{"compound": "ZnBa₂F₆", "space_group": "I4/mmm", "system": "Ba vacancy (V_Ba)", "method": "r2SCAN with HSE06 band edges", "remark": "further charges may be stable", "zero-phonon line for electron capture in charge state -1 [eV]": 5.41, "reorganisation energy λ for electron capture by a centre of charge -1 [eV]": 3.07, "avg. phonon energy (e⁻ capture at q = -1) [meV]": 21, "lower limit of the Huang-Rhys parameter for electron capture at q = -1": 145.9, "classical electron capture barrier for charge state -1 [eV]": 0.45, "luminescence peak if a centre of charge -1 captures an electron radiatively [eV]": 2.34}
{"compound": "KNaLaNbO5", "space_group": "P4/nmm", "system": "F on O's site, site 8j at 0.02 0.02 0.68", "method": "r2SCAN with HSE06 band edges", "remark": "further charges may be stable", "no-phonon line energy for hole trapping by the defect in charge state 0 [eV]": 3.80, "Franck–Condon shift for hole capture at charge 0 [eV]": 1.29, "⟨ħω⟩ (h⁺ capture, initial q = 0) [meV]": 69, "Huang–Rhys factor S (lower bound, hole capture, q = 0)": 18.8, "emission peak energy for radiative hole capture in charge state 0 [eV]": 2.51}
{"compound": "TiZrPb₂O₆", "space_group": "R3m", "system": "Sb-for-Ti substitution (Sb_Ti)", "method": "DD-RSH-CAM", "no-phonon line energy for hole trapping by the defect in charge state 0 [eV]": 3.00, "Franck–Condon shift for hole capture at charge 0 [eV]": 0.83, "⟨ħω⟩ (h⁺ capture, initial q = 0) [meV]": 81, "emission FWHM at room temperature for hole capture in charge state 0 [eV]": 0.64}
{"compound": "BiAg₃O₃", "space_group": "I4₁", "system": "native O interstitial (Oᵢ)", "method": "r2SCAN with HSE06 band edges", "remark": "further charges may be stable", "zero-phonon line for electron capture in charge state -1 [eV]": 1.38, "reorganisation energy λ for electron capture by a centre of charge -1 [eV]": 0.43, "luminescence peak if a centre of charge -1 captures an electron radiatively [eV]": 0.96, "full width at half maximum of the emission band at room temperature for electron capture at charge -1 [eV]": 0.39}
{"compound": "ZnAlSbTe", "space_group": "R3m", "system": "O on Sb's site", "method": "r2SCAN+rVV10 with HSE06 band edges", "no-phonon line energy for hole trapping by the defect in charge state 0 [eV]": 1.29, "Franck–Condon shift for hole capture at charge 0 [eV]": 0.13, "⟨ħω⟩ (h⁺ capture, initial q = 0) [meV]": 29, "Huang–Rhys factor S (lower bound, hole capture, q = 0)": 4.5, "classical barrier for nonradiative hole capture in charge state 0 [eV]": 2.60, "emission peak energy for radiative hole capture in charge state 0 [eV]": 1.16}
{"compound": "ScOCl", "space_group": "Pmmn", "system": "S on Cl's site", "method": "r2SCAN+rVV10 with HSE06 band edges", "zero-phonon line for electron capture in charge state 0 [eV]": 3.29, "reorganisation energy λ for electron capture by a centre of charge 0 [eV]": 0.92, "avg. phonon energy (e⁻ capture at q = 0) [meV]": 47, "lower limit of the Huang-Rhys parameter for electron capture at q = 0": 19.4, "classical electron capture barrier for charge state 0 [eV]": 1.53, "luminescence peak if a centre of charge 0 captures an electron radiatively [eV]": 2.37}
{"compound": "tialite (TiAl₂O₅)", "system": "Co-for-Ti substitution (Co_Ti)", "method": "r2SCAN with HSE06 band edges", "zero-phonon line for electron capture in charge state 0 [eV]": 2.70, "reorganisation energy λ for electron capture by a centre of charge 0 [eV]": 1.10, "avg. phonon energy (e⁻ capture at q = 0) [meV]": 78, "lower limit of the Huang-Rhys parameter for electron capture at q = 0": 14.0, "classical electron capture barrier for charge state 0 [eV]": 0.59, "luminescence peak if a centre of charge 0 captures an electron radiatively [eV]": 1.60}
{"compound": "HgGa4Sb4Te", "space_group": "R3m", "system": "Te vacancy", "method": "r2SCAN+rVV10 with HSE06 band edges", "no-phonon line energy for hole trapping by the defect in charge state -2 [eV]": 0.33, "Franck–Condon shift for hole capture at charge -2 [eV]": 0.06, "emission peak energy for radiative hole capture in charge state -2 [eV]": 0.27, "emission FWHM at room temperature for hole capture in charge state -2 [eV]": 0.13}
{"compound": "KAuI₄O₁₂", "space_group": "C2", "system": "Au vacancy (V_Au)", "method": "r2SCAN with HSE06 band edges", "remark": "further charges may be stable", "zero-phonon line for electron capture in charge state 0 [eV]": 1.92}
{"compound": "Ag2BeSiSe4", "space_group": "I-4", "system": "Si on Se's site", "method": "r2SCAN with HSE06 band edges", "remark": "further charges may be stable", "no-phonon line energy for hole trapping by the defect in charge state -1 [eV]": 1.31, "Franck–Condon shift for hole capture at charge -1 [eV]": 0.16, "⟨ħω⟩ (h⁺ capture, initial q = -1) [meV]": 40, "Huang–Rhys factor S (lower bound, hole capture, q = -1)": 4.2, "classical barrier for nonradiative hole capture in charge state -1 [eV]": 2.00, "emission peak energy for radiative hole capture in charge state -1 [eV]": 1.15}
{"compound": "WS₂", "space_group": "P6̄m2", "system": "Cl-for-S substitution (Cl_S), 2h site at (1/3, 2/3, 0.08)", "method": "r2SCAN+rVV10 with HSE06 band edges", "no-phonon line energy for hole trapping by the defect in charge state 0 [eV]": 1.16, "Franck–Condon shift for hole capture at charge 0 [eV]": 0.34, "⟨ħω⟩ (h⁺ capture, initial q = 0) [meV]": 24, "Huang–Rhys factor S (lower bound, hole capture, q = 0)": 14.2, "classical barrier for nonradiative hole capture in charge state 0 [eV]": 0.50, "emission peak energy for radiative hole capture in charge state 0 [eV]": 0.82}
{"compound": "ScBiO₃", "space_group": "R3c", "system": "Sn-for-Bi substitution (Sn_Bi)", "method": "r2SCAN with HSE06 band edges", "zero-phonon line for electron capture in charge state 0 [eV]": 2.25, "reorganisation energy λ for electron capture by a centre of charge 0 [eV]": 1.18, "avg. phonon energy (e⁻ capture at q = 0) [meV]": 48, "lower limit of the Huang-Rhys parameter for electron capture at q = 0": 24.8, "luminescence peak if a centre of charge 0 captures an electron radiatively [eV]": 1.07}